Simulation summary

Ni$_6$O$_{24}$P$_7$ in No. 11 by r²SCAN+U => stabilization energy of the best altermagnetic state over the best non-altermagnetic state -0.4 meV per magnetic atom